Crystal  Symmetry  Method  Result
silver copper oxide AgCuO2  Pmna, #53  MACE-MPA-0 (machine-learned potential)  unit cell volume 103.5 Å³; number of atoms in the cell 8
manganese selenide Mn3Se4  Fd-3m, #227  r²SCAN  unit cell volume 1235 Å³; number of formula units Z 8
indium gallium phosphide InGa6P7  Imm2, #44  GGA-PBEsol  unit cell volume (Z = 2) 582.3 Å³
Ba-Hg-Pb compound BaHgPb  C2/m, #12  GGA-PBEsol  unit cell volume 383.3 Å³; number of formula units Z 4
rubidium silver gold telluride Rb2AgAuTe2  P-6m2, #187  HSE06  unit cell volume (Z = 1) 208.2 Å³; volume per atom 34.71 Å³
gallium aluminum nitride GaAlN2  Pmc21, #26  PET-OMat-S (machine-learned potential)  unit cell volume (8 atoms) 89.42 Å³
Al6PAs3Sb2  Pmm2, #25  MACE-MPA-0+D3(BJ) (machine-learned potential)  unit cell volume 288.7 Å³; number of atoms in the cell 12
IrAlF6  R-3  PET-OMat-S (machine-learned potential)  unit cell volume (hexagonal axes, Z = 3) 289.2 Å³